Simulation summary

CoNi3GeSi3 in No. 6 by PBEsol → volume of the conventional unit cell 96.34 Å³, number of formula units Z 1
PdPt3Ge2Si2 in No. 6 by PBEsol → volume of the unit cell (Z = 2) 247.3 Å³, volume per atom 15.46 Å³
In2GaAlN4 in No. 42 by r²SCAN → conventional cell volume 419.2 Å³, number of atoms in the cell 32, volume per atom 13.10 Å³
MoPt2-type VNi2 by PET-OMat-S (machine-learned potential) → cell volume V (6 atoms) 68.50 Å³
CuAlCOCl4 in No. 2 by r2SCAN+rVV10 → cell volume V (Z = 2) 362.2 Å³
Na2CN2 in C2/m by PBEsol → conventional cell volume (10 atoms) 128.5 Å³
TaV2ReS8 in No. 10 by r2SCAN+D3(BJ) → cell volume (Z = 1) 215.9 Å³, volume per atom 17.99 Å³
NaBaHg6 in No. 187 by r²SCAN → cell volume V 224.9 Å³, number of atoms in the cell 8
CdBi in C2/m by r2SCAN+D4 → unit cell volume (8 atoms) 230.2 Å³
Zn2In3 in No. 164 by HSE06 → unit-cell volume (Z = 1) 116.8 Å³
Ba2Sr6IrPt in Fm-3m by r²SCAN → unit cell volume (Z = 4) 1776 Å³, volume per atom 44.41 Å³
Ir2RhTe3S6 in No. 12 by HISS → cell volume V (24 atoms) 501.5 Å³, volume per atom 20.89 Å³
Au2Ag3Cu3 in No. 99 by EAM (force field) → conventional cell volume 121.5 Å³, number of formula units Z 1
SnSi5C6 in P3m1 by MACE-MPA-0 (machine-learned potential) → volume of the unit cell 137.4 Å³, number of atoms in the cell 12
ScZn2 in I4/mmm by PET-OMAD-S (machine-learned potential) → volume of the conventional unit cell (Z = 2) 98.73 Å³
CaGaNO in No. 29 by HSE06 → cell volume V 224.1 Å³, number of atoms in the cell 16
La2Pt8Cu2AlGa3 in No. 6 by r²SCAN → unit cell volume 278.8 Å³, number of formula units Z 1, volume per atom 17.43 Å³
zirconium(I) iodide in No. 129 by rev-vdW-DF2 → unit-cell volume (Z = 2) 109.0 Å³
U2Ni2In in No. 127 by r²SCAN → volume of the conventional unit cell (10 atoms) 197.0 Å³
rock-salt SnSe in Fm-3m by r²SCAN → cell volume V (8 atoms) 217.8 Å³, volume per atom 27.23 Å³
TmNiGe in No. 62 by r²SCAN → cell volume V (12 atoms) 202.3 Å³, volume per atom 16.86 Å³
Ba2CoPtN in No. 123 by MACE-MPA-0 (machine-learned potential) → cell volume 115.9 Å³, number of formula units Z 1
mullite-type Al5O6(BO3) by r2SCAN+rVV10 → unit cell volume 652.2 Å³, number of atoms in the cell 60
trigermanium tetranitride in No. 220 by SevenNet-l3i5 (machine-learned potential) → unit-cell volume (28 atoms) 324.6 Å³, volume per atom 11.59 Å³
Lu3InC in No. 221 by PET-OMat-S (machine-learned potential) → volume of the unit cell (Z = 1) 109.2 Å³, volume per atom 21.85 Å³
Y2MnNi3Ge4 in C222 by r²SCAN (remark: doubtful: a missing or small moment may come from starting with too little spin, or none) → volume of the unit cell (Z = 2) 318.8 Å³
Fr2TeS2 in Cmc21 by r²SCAN → volume of the unit cell (Z = 4) 783.3 Å³
Ge3C in No. 156 by LDA → unit-cell volume (Z = 2) 132.7 Å³
δ-gallium sesquioxide by PET-MAD-S 1.6 (machine-learned potential) → volume of the conventional unit cell 795.8 Å³, number of formula units Z 16
RbKIn2O2 in No. 8 by r²SCAN → volume of the conventional unit cell 289.0 Å³, number of atoms in the cell 12
YAg3PdO4 in P3 by r²SCAN → unit cell volume 984.2 Å³, number of atoms in the cell 72
RbB3C5 in No. 38 by SevenNet-l3i5 (machine-learned potential) → unit cell volume 266.8 Å³, number of atoms in the cell 18